Computed values

| Formula | Symmetry | Case | Functional | Remark | Result |
|---|---|---|---|---|---|
| RbIO4 | I41/a | - | r²SCAN | - | m_h (∥ ab) 15 m0; hole effective mass along the c axis 25 m0 |
| proustite Ag₃AsS₃ | - | - | r2SCAN + spin-orbit coupling | - | Seebeck coefficient S_a of the undoped material at 900 K 109 uV/K; thermoelectric power of the undoped crystal parallel to the c axis at 900 K -317 uV/K |
| ZrGeTe₄ | Cmc2₁ | - | r2SCAN+D4 | - | magnetic moment per atom 0.00 μ_B/atom |
| ordered SnSe₀.₂₅S₀.₇₅ | Pm | - | r2SCAN + spin-orbit coupling | The undoped crystal's own electrons and holes change the coefficient by 10 μV/K or more up to 10¹⁸ per cm³ at 900 K, and the second set's often at heavier doping and lower temperature too. Those values hang on the gap, and on giving electrons and holes the same relaxation time. r2SCAN usually makes a gap too narrow. HSE06 gives these bands a gap of 0.99 eV | ratio of electrical conductivity to relaxation time along the highest-conductivity axis at 600 K without doping 0.0025 ×10¹⁸ per Ω m s; ratio of electrical conductivity to relaxation time along the highest-conductivity axis at 900 K without doping 0.064 ×10¹⁸ per Ω m s; undoped electrical conductivity over relaxation time along the second principal axis at 600 K 0.0017 ×10¹⁸ per Ω m s; undoped electrical conductivity over relaxation time along the second principal axis at 900 K 0.045 ×10¹⁸ per Ω m s; undoped σ/τ along the least conducting axis at 600 K 0.00068 ×10¹⁸ per Ω m s; undoped σ/τ along the least conducting axis at 900 K 0.025 ×10¹⁸ per Ω m s |
| ordered Sn₀.₅Ge₀.₅Se₂ | P2₁/m | 2D sheet, 2-layer-thick film | HSE06+D3 | - | cleavage energy E_cl 0.23 J/m^2 |
| Ni₂Sr₁₃ | P1̄ | - | r²SCAN | - | single-crystal elastic constant C24 -0.7 GPa; single-crystal elastic constant C25 1.5 GPa; single-crystal elastic constant C26 3.1 GPa; single-crystal elastic constant C34 -0.1 GPa; single-crystal elastic constant C35 -3.4 GPa; single-crystal elastic constant C36 -1.2 GPa |
| PtBa₂ | P3̄m1 | - | r2SCAN+rVV10 | - | product of resistivity and electron mean free path along the least favourable axis 37.5 ×10⁻¹⁶ Ω m² |
| CoAg₂Ge₂Te₅ | Cm | - | r²SCAN | - | calculated electronic band gap 0.00 eV |